compound; space group; method; remark; total magnetic moment [μB/formula unit]
In₃V₂NiSe₆; P6̄2m; SOGGA; another spin order may be lower; 2.41
BaMn₂F₆; P3̄1m; SCAN; -; 10.00
Li₄RuIrO₆; C2; DFT-PBEsol; other calculations of this phase find no net moment; 3.0
Ce3AlVS7; P63; DFT (r2SCAN); -; 0.00
MnCu₄Al₅; P4/mmm; DFT (r2SCAN); another spin order may be lower; 2.33
PbO₂; P4₂/nmc; DFT-PBE; -; 0.00
filled skutterudite LaOs₄Sb₁₂; -; SCAN; -; 0.00
Y₂FeSn₄; Amm2; DFT (r2SCAN); -; 0.00
TaVTc2; Fm-3m; DFT (r2SCAN); -; 0.00
Ba3AgHBrF3; Imm2; DFT (r2SCAN); -; 0.00
TaSiO₄; Pmma; DFT (r2SCAN); -; 0.00
Zn₂₃BeS₂₃; P1; DFT (LDA); -; 0.00
Ta₄N; I4/mmm; DFT (r2SCAN); -; 0.00
Mn2MoSn; I4/mmm; DFT (r2SCAN); -; 0.00
NaMgP; P4/nmm; hybrid DFT (HSE06); -; 0.00
CoHfSnO6; P42nm; r2SCAN+U+rVV10; -; 0.00